Simulation summary

* orthorhombic HgZn₃SeTe₃ in Amm2: LDA volume of the unit cell (16 atoms) 440.4 Å³
* orthorhombic RuIrCu₂Al₂ in Fmm2: r²SCAN-L unit-cell volume (24 atoms) 329.4 Å³
* rhombohedral ZnAlAsSe in R3m: LDA unit cell volume (hexagonal axes) 264.6 Å³, number of formula units Z 3, volume per atom 22.05 Å³
* monoclinic Bi₂RhS₄ in C2/m: r2SCAN unit-cell volume (28 atoms) 632.2 Å³
* hexagonal ScPt₂Zn₃ in P6/mmm: PBEsol unit cell volume (Z = 1) 95.22 Å³
* Cu2VO3 in C2/m: r²SCAN+U unit cell volume (24 atoms) 283.7 Å³
* CoCuSb in P4/nmm: r2SCAN conventional cell volume 93.60 Å³, number of atoms in the cell 6
* tetragonal ordered ZnSe₀.₂₅Te₀.₇₅ in I4̄2m: r2SCAN unit cell volume (16 atoms) 431.9 Å³
* monoclinic NbHfPt₂Te₈ in C2/m: r²SCAN+rVV10 unit cell volume 660.1 Å³, number of formula units Z 2
* orthorhombic Tl₂AgVS₄ in Fddd: r²SCAN+rVV10 cell volume 1606 Å³, number of formula units Z 8
* rock-salt LiCl in Fm3̄m: PBEsol unit-cell volume (8 atoms) 129.6 Å³
* monoclinic Sr₂SI₂ in C2/m: r²SCAN+D3(BJ) unit cell volume 369.1 Å³, number of atoms in the cell 10